Compound & Symmetry & System & Functional & Remark & Energy of substitution [eV] \\
\hline
SnPdLu & P31m & point defect Sc$_{Lu}$, 1 of 9 replaced & BEEF-vdW & doubtful: it includes the strain energy of another functional's geometry & 0.16 \\
Y2GeMoO8 & I-4 & In substituting for Ge, 1 in 4 & mBEEF & doubtful: it includes the strain energy of another functional's geometry & 3.37 \\
Al$_{8}$Mo$_{2}$W & C2/m & point defect Hg$_{Al}$ (next to 8 Al, 3 Mo and 1 W), 1 of 24 replaced & WC & doubtful: it includes the strain energy of another functional's geometry & 1.08 \\
CaYPd5Ge2 & P4/mmm & Al substituting for Ge, 1 in 8 & r²SCAN & - & -0.21 \\
Rh$_{4}$Sc & C2/m & point defect Lu$_{Sc}$, 1 of 6 replaced & r²SCAN & - & 0.33 \\
γ-trititanium pentoxide & C2/c & point defect B$_{O}$ (site 1 of 3), 1 of 20 replaced & BEEF-vdW & doubtful: it includes the strain energy of another functional's geometry & 6.19 \\
Ga$_{5}$In$_{3}$Se$_{4}$S$_{4}$ & P1 & point defect P$_{S}$ (site 2 of 4), 1 of 8 replaced & rVV10 & - & 1.59 \\
Al$_{5}$Co & P$\bar{3}$m1 & point defect Pb$_{Al}$ (site 2 of 3), 1 of 20 replaced & HSE06 & doubtful: it includes the strain energy of another functional's geometry & 2.16 \\
NbCoB2 & Pnma & Rh substituting for Co, 1 in 8 & vdW-DF2 & doubtful: it includes the strain energy of another functional's geometry & 0.73 \\
Cr$_{2}$La$_{2}$C$_{3}$ & C2/m & point defect Fe$_{Cr}$, 1 of 8 replaced & PBEsol & - & 0.06 \\
W$_{2}$Nb$_{2}$Se$_{5}$Te$_{3}$ & P1 & point defect P$_{Te}$ (site 3 of 3), 1 of 6 replaced & SCAN+rVV10 & doubtful: it includes the strain energy of another functional's geometry & 0.45 \\
W$_{3}$TaS$_{4}$Se$_{4}$ & Pm & point defect Bi$_{W}$ (site 3 of 3), 1 of 6 replaced & PET-OMAD-S (machine-learned potential) & doubtful: it includes the strain energy of another functional's geometry & 5.09 \\
cinnabar (mercury sulfide) & P3$_{2}$21 & point defect Sn$_{S}$, 1 of 12 replaced & LDA & - & 1.49 \\
Au$_{2}$Nb & Cmcm & point defect Pt$_{Au}$, 1 of 24 replaced & PBEsol & doubtful & -1.03 \\
GaInP$_{2}$ & P$\bar{4}$m2 & point defect Te$_{P}$ (next to 4 In), 1 of 12 replaced & PET-OMAD-S (machine-learned potential) & - & 0.45 \\
Zn$_{2}$Cd$_{4}$S$_{3}$Te$_{3}$ & P1 & point defect Au$_{Cd}$ (site 3 of 4), 1 of 8 replaced & PBEsol & - & 1.68 \\
Ag$_{4}$TeO$_{4}$S & P2$_{1}$3 & point defect Sn$_{S}$, 1 of 4 replaced & LDA & doubtful: it includes the strain energy of another functional's geometry & 3.88 \\
Pb$_{8}$STe$_{7}$ & P$\bar{1}$ & point defect In$_{Pb}$ (site 2 of 4), 1 of 16 replaced & PBEsol & - & 0.43 \\
Nb$_{10}$Ti & C2/m & point defect Ta$_{Nb}$ (site 1 of 5), 1 of 30 replaced & BEEF-vdW & doubtful: it includes the strain energy of another functional's geometry & 0.02 \\
LaV2Si2C & P4/mmm & Pb substituting for Si, 1 in 8 & PET-OMAD-S (machine-learned potential) & - & 1.77 \\
chalcopyrite copper aluminum disulfide & I$\bar{4}$2d & point defect Te$_{Cu}$, 1 of 8 replaced & r²SCAN & - & 3.59 \\
MnCsTe$_{2}$ & P$\bar{1}$ & point defect Pb$_{Mn}$, 1 of 8 replaced & PET-OMat-S (machine-learned potential) & - & 0.32 \\
Zr3Pt2PdZn3 & P31m & Hg substituting for Zn, 1 in 9 & rev-vdW-DF2 & doubtful: it includes the strain energy of another functional's geometry & 0.50 \\
Cd$_{5}$MgSe$_{6}$ & R3 & point defect S$_{Se}$ (site 2 of 4), 1 of 12 replaced & r²SCAN & - & -0.09 \\
AgIr$_{2}$Mg$_{6}$ & P$\bar{3}$m1 & point defect Cd$_{Mg}$ (next to 4 Ir and 10 Mg), 1 of 24 replaced & PBEsol & - & 0.08 \\
In$_{2}$Rb$_{4}$S$_{5}$ & P$\bar{1}$ & point defect Tl$_{In}$ (site 2 of 2), 1 of 8 replaced & PBEsol & - & 1.26 \\
CrMoC$_{2}$ & P$\bar{3}$m1 & point defect Ni$_{Cr}$ (site 1 of 2), 1 of 8 replaced & MS-PBEl & doubtful: it includes the strain energy of another functional's geometry & 1.82 \\
ZnMoO4 & P2/c & Mg substituting for Mo, 1 in 4 & SOGGA11 & doubtful: it includes the strain energy of another functional's geometry & 7.72 \\
ZrSrP$_{2}$O$_{8}$ & P$\bar{1}$ & point defect H$_{O}$ (site 7 of 8), 1 of 32 replaced & r²SCAN & - & 6.29 \\
MgV2HfO6 & R3 & Zr substituting for Hf, 1 in 4 & PBEsol & - & 0.10 \\
andalusite (Al$_{2}$SiO$_{5}$) & - & point defect Ni$_{Al}$ (6-fold site), 1 of 8 replaced & TPSS & doubtful: it includes the strain energy of another functional's geometry & 6.26 \\
two-layer pseudowollastonite (CaSiO3) & C2/c & Ba substituting for Ca (site 2 of 2), 1 in 6 & LDA & doubtful: it includes the strain energy of another functional's geometry & 0.65 \\